According to HSE06 with spin-orbit coupling where it matters, at 300 K, Zn3MgSe4 in I-42m, no. 121 has a density-of-states mass of the electrons in HSE06 of 0.16 mₑ.
At the HSE06 with spin-orbit coupling where it matters, at 300 K level, Ta2AlGa3Sb2O16 in P2, no. 3 (carriers: electrons) shows a density-of-states mass of the electrons in HSE06 of 0.64 mₑ.